- YScAgAu intermetallic (space group F4̄3m, #216): DFT (r2SCAN) lightness (L*) 73, CIE a* 2, CIE 1976 b* coordinate 34, C* value in CIELAB color space 34
- Cu₃BSe₄ (space group I4̄2m, #121): DFT (r2SCAN) lightness (L*) 43, CIE a* 44, CIE 1976 b* coordinate 11, C* value in CIELAB color space 45
- Zr₄Ta₃ intermetallic (space group I4/mmm, #139): DFT (r2SCAN) lightness (L*) 77, CIE a* 6, CIE 1976 b* coordinate 8, C* value in CIELAB color space 10
- Ca₂PdCu intermetallic (space group Fm3̄m, #225): DFT (r2SCAN) lightness (L*) 86, CIE a* 2, CIE 1976 b* coordinate 15, C* value in CIELAB color space 16
- yttrium bismuth oxide (Y₂Bi₂O) (space group C2/m, #12): r2SCAN+rVV10 lightness (L*) 70, CIE a* -1, CIE 1976 b* coordinate 0.00, C* value in CIELAB color space 1
- ScPd₈Ag₂ intermetallic (space group C2/m, #12): DFT (r2SCAN) lightness (L*) 82, CIE a* -1, CIE 1976 b* coordinate 3, C* value in CIELAB color space 3
- TiTa₆Nb₅ intermetallic (space group Immm, #71): DFT (r2SCAN) lightness (L*) 73, CIE a* 6, CIE 1976 b* coordinate -2, C* value in CIELAB color space 6
- germanium triphosphide (GeP₃) (space group R3̄m, #166): DFT (r2SCAN) lightness (L*) 69, CIE a* 0.00, CIE 1976 b* coordinate -6, C* value in CIELAB color space 6
- IrZnBi intermetallic (space group I4/mmm, #139): DFT (r2SCAN) lightness (L*) 81, CIE a* 2, CIE 1976 b* coordinate 3, C* value in CIELAB color space 4
- BaRh₂InGa intermetallic (space group P4/nmm, #129): DFT (r2SCAN) lightness (L*) 79, CIE a* 2, CIE 1976 b* coordinate 1, C* value in CIELAB color space 2
- MnPd₂Ag intermetallic (space group I4/mmm, #139): DFT (r2SCAN) lightness (L*) 82, CIE a* 1, CIE 1976 b* coordinate -2, C* value in CIELAB color space 2
- CaNi₂Ga₂ intermetallic (space group I4/mmm, #139): DFT (r2SCAN) lightness (L*) 79, CIE a* 4, CIE 1976 b* coordinate 4, C* value in CIELAB color space 5
- chromium manganese ruthenium silicide (CrMnRuSi) (space group F4̄3m, #216): DFT (r2SCAN) lightness (L*) 75, CIE a* 0.00, CIE 1976 b* coordinate 2, C* value in CIELAB color space 2
- magnesium ruthenium germanide (MgRuGe₂) (space group Cmcm, #63): DFT (r2SCAN) lightness (L*) 75, CIE a* 0.00, CIE 1976 b* coordinate 0.00, C* value in CIELAB color space 0.00
- Cu2ZnSnSe4 (space group I-42m): DFT (r2SCAN) lightness (L*) 58, CIE a* -3, CIE 1976 b* coordinate 2, C* value in CIELAB color space 3
- Mg2Ag3Zn (space group Cmmm): DFT (r2SCAN) lightness (L*) 84, CIE a* 3, CIE 1976 b* coordinate -9, C* value in CIELAB color space 9
- Ni₆Zn₅In intermetallic (space group Immm, #71): DFT (r2SCAN) lightness (L*) 79, CIE a* 2, CIE 1976 b* coordinate 17, C* value in CIELAB color space 17
- Zr₂PTe (space group R3m, #160): DFT (r2SCAN) lightness (L*) 69, CIE a* 3, CIE 1976 b* coordinate 4, C* value in CIELAB color space 5
- scandium titanium tin nitride (ScTiSnN) (space group P6₃mc, #186): DFT (r2SCAN) lightness (L*) 76, CIE a* 0.00, CIE 1976 b* coordinate 1, C* value in CIELAB color space 1
- HfTi₂Al₅ intermetallic (space group I4/mmm, #139): DFT (r2SCAN) lightness (L*) 80, CIE a* 2, CIE 1976 b* coordinate 3, C* value in CIELAB color space 4
- MgAu₆Zn₁₂ intermetallic (space group R3̄, #148): DFT (r2SCAN) lightness (L*) 88, CIE a* 0.00, CIE 1976 b* coordinate 0.00, C* value in CIELAB color space 0.00
- tantalum niobium boride (TaNbB) (space group Cmcm, #63): DFT (r2SCAN) lightness (L*) 76, CIE a* 0.00, CIE 1976 b* coordinate 2, C* value in CIELAB color space 2
- Y2Al (space group P63/mmc): DFT (r2SCAN) lightness (L*) 73, CIE a* 4, CIE 1976 b* coordinate 2, C* value in CIELAB color space 5
- SrZnAl₂ intermetallic (space group Cmcm, #63): DFT (r2SCAN) lightness (L*) 80, CIE a* 0.00, CIE 1976 b* coordinate -3, C* value in CIELAB color space 3
- palladium platinum arsenide (PdPt₃As) (space group Cmcm, #63): DFT (r2SCAN) lightness (L*) 80, CIE a* 0.00, CIE 1976 b* coordinate 4, C* value in CIELAB color space 4
- LaPt₂Cu₃ intermetallic (space group Cmmm, #65): DFT (r2SCAN) lightness (L*) 82, CIE a* -1, CIE 1976 b* coordinate 5, C* value in CIELAB color space 5
- Mg14NiCu (space group Amm2): DFT (r2SCAN) lightness (L*) 94, CIE a* 0.00, CIE 1976 b* coordinate 0.00, C* value in CIELAB color space 1
- Y₂Ir₃PdGa₄ intermetallic (space group P4̄m2, #115): DFT (r2SCAN) lightness (L*) 78, CIE a* -1, CIE 1976 b* coordinate -2, C* value in CIELAB color space 2
- vanadium silver antimonide (VAgSb) (space group P4/nmm, #129): DFT (r2SCAN) lightness (L*) 75, CIE a* -3, CIE 1976 b* coordinate -1, C* value in CIELAB color space 3
- Sr3PdAl3Si2 (space group P-62m): DFT (r2SCAN) lightness (L*) 79, CIE a* -2, CIE 1976 b* coordinate 7, C* value in CIELAB color space 7
- hafnium telluride (Hf₃Te₄) (space group C2/m, #12): r2SCAN+rVV10 lightness (L*) 62, CIE a* -1, CIE 1976 b* coordinate -5, C* value in CIELAB color space 5
- Sr₂YPt₄Zn₃ intermetallic (space group P4̄m2, #115): DFT (r2SCAN) lightness (L*) 79, CIE a* 0.00, CIE 1976 b* coordinate 10, C* value in CIELAB color space 10